formula  symmetry  functional  remark  result
orthorhombic As$_{2}$Te$_{5}$  Fdd2, No. 43  r2SCAN+rVV10  -  magnetic moment 0.00 μB per formula unit
tetragonal Fe$_{2}$HfF$_{8}$  I-42m, No. 121  r2SCAN+rVV10  other calculations of this phase find no net moment  magnetic moment 8.00 μB per formula unit
CsGeBr3  P212121  r2SCAN+rVV10  -  total spin moment 0.00 μB per formula unit
double perovskite Ba$_{2}$ZnReO$_{6}$  -  GGA-PBEsol  -  net moment 0.91 μB/formula unit
Cu9CoO5  P2/c  r2SCAN+rVV10  the magnetic order is undecided  magnetic moment 0.00 μB/formula unit
monoclinic CsAuTeSe$_{2}$  C2/m, No. 12  r2SCAN+rVV10  -  net moment per formula unit 0.00 μB
orthorhombic VFe$_{6}$Si$_{5}$  Immm, No. 71  r2SCAN meta-GGA  -  total magnetic moment 0.00 μB/formula unit
monoclinic Li$_{5}$Fe$_{3}$Al$_{2}$O$_{10}$  Pm, No. 6  r2SCAN+U  -  magnetic moment 0.00 μB/formula unit
triclinic NaVGe$_{3}$O$_{8}$  P-1, No. 2  PBE+U  -  total magnetic moment 0.00 μB per formula unit
tetragonal LiBiSiS$_{4}$  P4/nnc, No. 126  r2SCAN meta-GGA  -  magnetic moment 0.00 μB/formula unit
Ho3Cu7Si4  C2/m  r2SCAN meta-GGA  4f moments left out  net magnetic moment 0.00 μB/formula unit
trigonal Zr$_{2}$Tl$_{2}$N  P-3m1, No. 164  r2SCAN meta-GGA  -  total spin moment 0.00 μB per formula unit